{"formula": "CoZnP2O7", "sg": "P21/c", "xc": "r2SCAN+U", "total magnetic moment per atom [Bohr magnetons per atom]": 0.0}
{"formula": "Hf3Zr3GaBi2", "sg": "P-62m", "xc": "DFT (r2SCAN)", "electric field gradient (EFG) Vzz at hafnium nuclei [×10²¹ V/m²]": -17.3, "(Vxx − Vyy)/Vzz at the Hf site": 0.80, "absolute value of the nuclear quadrupole coupling constant of hafnium [MHz]": 1408, "Hf NQR frequency ν_NQR (highest line) [MHz]": 281, "electric field gradient (EFG) Vzz at zirconium nuclei [×10²¹ V/m²]": 0.96, "(Vxx − Vyy)/Vzz at the Zr site": 0.34}
{"formula": "Sn3BaGe", "sg": "Cm", "xc": "DFT (r2SCAN)", "E_form [eV per atom]": -0.3}
{"formula": "NiCaF6", "sg": "R-3", "xc": "r2SCAN+U", "averaged Ca self-IFC [N/m]": 121, "averaged Ni self-IFC [N/m]": 778, "averaged F self-IFC [N/m]": 159}
{"formula": "RuAsSe", "sg": "P21", "case": "S-on-Se substitution, site 2a at 0.16 0.37 0.57, in the growth that favours it most", "xc": "r2SCAN with HSE06 band edges", "defect formation energy at mid-gap [eV]": 0.02}
{"formula": "YbAgO2", "sg": "R-3m", "case": "at 300 K", "xc": "DFT (r2SCAN)", "median free path of the heat carriers [nm]": 68, "κ-weighted median phonon speed [km/s]": 2.5, "median heat-carrier lifetime [ps]": 22}
{"formula": "pyrochlore In2Ge2O7", "case": "Sb-on-Ge substitution, in the growth that favours it most", "xc": "r2SCAN with HSE06 band edges", "remark": "further charges may be stable", "defect formation energy at mid-gap [eV]": -1.06}
{"formula": "InZnCaSr", "sg": "F-43m", "xc": "DFT (r2SCAN)", "first-neighbor distance r(Ca–Zn) [angstrom]": 3.36, "first-neighbor distance r(Sr–In) [angstrom]": 3.36, "first-neighbor distance r(Sr–Zn) [angstrom]": 3.36}